| crystal | symmetry | case | functional | remark | result |
|---|---|---|---|---|---|
| Ti3GaC | Pmmn | - | r2SCAN | - | principal component of the electric field gradient at the gallium site 10.2 ×10²¹ V/m²; EFG asymmetry (Ga) 0.24; unsigned quadrupole coupling constant (QCC) of Ga 42.0 MHz; highest ν$_{NQR}$(Ga) 21.2 MHz; principal component of the electric field gradient at the carbon site -0.35 ×10²¹ V/m²; EFG asymmetry (C) 0.96 |
| tetragonal LiSiC$_2$ | P$\bar{4}$n2, #118 | - | r2SCAN | - | density ρ 1.61 g/cc; atomisation energy per atom 4.96 eV atom⁻¹ |
| MgP6N12H4 | Cmce | - | r2SCAN | - | dominant Raman mode frequency 3382 cm⁻¹; Raman peak area percent (strongest line) 21; Raman scattering efficiency of the most intense mode 110 ×10⁻⁹ per cm per sr; Raman efficiency summed over all modes 550 ×10⁻⁹ per cm per sr; ⟨ε$_∞$⟩ 3.81 |
| tetragonal Ag$_2$InAlTe$_4$ | I$\bar{4}$, #82 | - | r2SCAN+rVV10 shifted to the HSE06 gap | - | ordinary refractive index at 589 nm 3.37; c-axis refractive index at 589 nm 3.36 |
| tetragonal NaBaTeF | P4/nmm, #129 | - | GW (G0W0 from HSE06) | - | calculated energy gap 4.48 eV |
| rhombohedral Cr$_2$Co$_3$Sn$_2$ | R3m, #160 | +2% biaxial strain parallel to (0001) | CHGNet 0.3.0 (machine-learned potential) | - | strain energy E$_s$ 5.516 meV atom⁻¹; mean in-plane normal stress in the tension-positive convention 3.026 GPa |
| monoclinic TiW | P2$_1$/m, #11 | - | PBEsol | - | mean atomic volume 15.7 Å³/atom |
| hexagonal SrPt$_2$Si | P6$_2$22, #180 | - | PET-OMAD-S (machine-learned potential) | - | frequency of the lowest Γ-point optical mode (negative values denote imaginary frequencies) 37.85 cm⁻¹ |
| RhPdGa2 | C2/m | - | r2SCAN | - | worst-axis resistivity scaling figure of merit ρ$_0$ × λ 21.9 ×10⁻¹⁶ Ω m² |
| triclinic Sr$_2$TiTaO$_6$ | P$\bar{1}$, #2 | - | r2SCAN+U shifted to the HSE06 gap | - | calculated absorption threshold measured from the band-gap energy 0.45 eV; direct absorption onset at α = 10 μm⁻¹ 2.78 eV; α$_{dir}$(589 nm) 3.0 per μm; ideal solar cell efficiency for a 0.5 μm thick absorber with direct absorption only 17.9 % |
| GdScO2 | R-3m | - | r2SCAN | - | formation enthalpy -3.10 eV atom⁻¹ |
| t-ZrO$_2$(001)/tetragonal Cu$_2$ZnGeSe$_4$(001) interface | - | - | r2SCAN+rVV10 with HSE06 band edges | - | valence band step from Cu$_2$ZnGeSe$_4$ to ZrO$_2$ -4.30 eV; conduction band step from Cu$_2$ZnGeSe$_4$ to ZrO$_2$ 0.60 eV |
| orthorhombic Mn$_2$SnGe | Cmcm, #63 | - | r2SCAN | - | maximum local magnetic moment 3.63 μ_B; magnetization 0.00 T; absolute spin polarisation at the Fermi level 0.00 %; energy gain of the FM state over the most stable alternative spin configuration -66 meV per magnetic atom |
| monoclinic InAl$_3$N$_4$ | Cm, #8 | C$_{\mathrm{N}}$ center, Wyckoff site 2a, x = 0.69, y = 0, z = 0.69 | HSE06 | - | (+1/0) thermodynamic transition level above the valence band edge 0.25 eV; (+1/0) thermodynamic transition level below the conduction band edge 3.26 eV; (0/-1) thermodynamic transition level above the valence band edge 1.09 eV; (0/-1) thermodynamic transition level below the conduction band edge 2.42 eV |
| cubic In$_6$Ga$_2$PtO$_8$ | Fm$\bar{3}$m, #225 | - | HSE06 | - | bulk modulus K 145 GPa |
| monoclinic HfTi$_2$Ni$_3$PdAs$_4$ | Pm, #6 | conduction electrons | r2SCAN with spin–orbit coupling | The undoped crystal's own electrons and holes change the coefficient by 10 μV/K or more up to 10²¹ per cm³ at 300 K, up to 10²¹ at 600 K and up to 10²¹ at 900 K, and the second set's often at heavier doping and lower temperature too. Those values hang on the overlap, and on giving electrons and holes the same relaxation time. r2SCAN can close a real gap. HSE06 gives these bands no gap | S (600 K, doping 1e+18 cm⁻³) -6 μV K⁻¹; S (600 K, doping 1e+19 cm⁻³) -6 μV K⁻¹; S (600 K, doping 1e+20 cm⁻³) -14 μV K⁻¹; S (600 K, doping 1e+21 cm⁻³) -62 μV K⁻¹ |